Calculated properties

Ag2Ga2TeSe3 (C2), Ag vacancy, in the growth that favours it most by r2SCAN+rVV10 with HSE06 band edges -> defect formation enthalpy with the Fermi energy at midgap 0.14 eV
P63/m Ti3Se4(10-10) on P63mc AlN(11-20) by r2SCAN+rVV10 (remark: this method failed a lab check: work of separation) -> work of separation W_sep 1.22 J m⁻²
cubic AlSb(110) deposited on monoclinic Nb2O5(100) by r2SCAN+rVV10 -> work of separation W_sep 0.65 J m⁻², d_min (film–substrate) 1.81 angstrom, interface dipole potential step ΔV -0.38 eV
K4AuCuAs2 (#12), magnesium dopant on a gold site (Mg_{Au}), 1 in 4 by DFT (r2SCAN) (remark: doubtful) -> net spin magnetization integrated over the cell 0.500 μ_B, largest on-site spin moment 0.043 μ_B
C6H20N2O8P2 (P21/c) by hybrid DFT (HSE06) -> computed minimum direct energy gap 7.85 eV, computed band gap in the presence of spin-orbit coupling 7.85 eV
SrNp(PO4)2 (#64) by r2SCAN+U -> saturation magnetisation μ_0M_s 0.22 T
ceria (CeO2) (#225), fluorine dopant on an oxygen site (F_{O}) by r2SCAN with HSE06 band edges (remark: further charges may be stable) -> zero-phonon energy for hole capture at a centre of charge 0 3.06 eV, relaxation energy for hole capture in charge state 0 0.48 eV, mean phonon energy of the q → q + 1 hole-capture transition with q = 0 63 meV, Huang–Rhys factor S (lower bound, hole capture, q = 0) 7.6, classical nonradiative hole-trapping barrier (defect charge 0 before capture) 3.46 eV, emission peak energy for radiative hole capture in charge state 0 2.58 eV
(11-20)-oriented EuCdPb surface (#186), 5.0 Å film by hybrid DFT (HSE06) -> surface ionization potential 3.59 eV